First-principles data

## orthorhombic HfCaO$_{3}$ [Imma]
HSE06 results
unit cell volume (20 atoms): 255.5 Å³

## monoclinic CuZr$_{2}$Si$_{2}$ [C2/m]
r²SCAN results
cell volume (20 atoms): 326.8 Å³
volume per atom: 16.34 Å³

## monoclinic Ni$_{3}$Au$_{7}$ [C2/m]
N12 results
cell volume (Z = 2): 305.7 Å³
volume per atom: 15.29 Å³

## K2WO3(TeO3) [P213]
HSE06 results
unit cell volume: 643.2 Å³
number of atoms in the cell: 40

## Ga2B2P3Sb [R3m]
HSE06 results
unit cell volume (hexagonal axes, 24 atoms): 419.6 Å³

## brookite TiO$_{2}$
PET-MAD-S 1.6 (machine-learned potential) results
volume of the conventional unit cell (Z = 8): 257.3 Å³

## tetragonal Zn$_{2}$Ir$_{2}$Co$_{2}$TaTi [P$\bar{4}$m2]
r²SCAN results
unit cell volume: 109.7 Å³
number of atoms in the cell: 8

## orthorhombic Al$_{4}$Au$_{4}$ZrHf$_{3}$ [Imm2]
r2SCAN+D3(BJ) results
volume of the unit cell: 428.2 Å³
number of formula units Z: 2
volume per atom: 17.84 Å³

## rhombohedral BaSiF$_{6}$ [R$\bar{3}$m]
r²SCAN results
cell volume V (hexagonal axes, 24 atoms): 313.4 Å³
volume per atom: 13.06 Å³

## AlB2-type ZrB$_{2}$
PET-MAD-S 1.6 (machine-learned potential) results
cell volume V (Z = 1): 30.79 Å³
volume per atom: 10.26 Å³

## rhombohedral AlCoO$_{3}$ [R$\bar{3}$]
r2SCANh results
cell volume V (hexagonal axes, Z = 6): 253.2 Å³

## monoclinic GaAl$_{3}$Te$_{2}$Se$_{2}$ [Cm]
r2SCAN+D3(BJ) results
unit cell volume: 444.9 Å³
number of formula units Z: 2
volume per atom: 27.80 Å³